## B8As3P5 (Cm)
PBEsol+D3 results
remark: doubtful: it includes the strain energy of another functional's geometry
ΔHf: -0.29 eV/atom

## Y5CuAu4 (P4/mmm)
DFT-r2SCAN results
real part ε1 of the complex permittivity for 633 nm light: -3.4
Im(ε) at 633 nm: 5.2

## HfZr2Ag(110) surface (P4/mmm), 4.4 Å film
DFT-r2SCAN results
E_vac − EF: 3.92 eV

## lead tetraborate (Pmn2_1)
DFT-r2SCAN results
average on-site harmonic force constant for lead: 101 N/m
average on-site harmonic force constant for boron: 492 N/m
average on-site harmonic force constant for oxygen: 409 N/m

## YTa3N6 (P2_1/m), W_Y
a hydrogen-like model (on r2SCAN's band mass) results
remark: a hydrogen-like estimate
HSE06 donor ionization energy: 0.00 eV
HSE06 ionization energy of the deepest defect level, measured from the nearer band edge: 0.01 eV

## La4Pd10In21(40-1) surface (C2/m), In-terminated, with LaIn beneath
DFT-r2SCAN results
out-of-plane displacement of outer indium atoms (positive away from the slab centre): -0.27 Å

## Rb3CmO4 (P2/c)
DFT-HSE06 results
theoretical Eg: 1.73 eV

## copper(I) tetrathiophosphate (I-42m)
DFT-r2SCAN results
bulk modulus: 89 GPa